We ran DFT-r2SCAN on Ga1 In1 in C2/m and found that its interband ε2 (0.5 eV) is 95, its interband ε2 (0.75 eV) is 73, its interband ε2 (1 eV) is 52, its interband ε2 (1.25 eV) is 37, its interband ε2 (1.5 eV) is 28 and its interband ε2 (2 eV) is 30.
We ran DFT-r2SCAN on La5NiIn2 in Pbam and found that its interband ε2 (3 eV) is 9.3 and its interband ε2 (5 eV) is 5.2.
When RhGa3 in Cmcm is calculated with DFT-r2SCAN, the interband ε2 (3 eV) is 22 and the interband ε2 (5 eV) is 13.
We ran DFT-r2SCAN on Pd5 Sc1 Si1 in P4/mmm and found that its interband ε2 (3 eV) is 15 and its interband ε2 (5 eV) is 8.2.